Calculated properties

AgK2Cs3Sb2 (R-3m, #166); r2SCAN; volume of the unit cell (hexagonal axes, Z = 3) 1004 Å³; volume per atom 41.84 Å³
Ti2HgCd (Fm-3m); PBE; volume of the unit cell (16 atoms) 302.4 Å³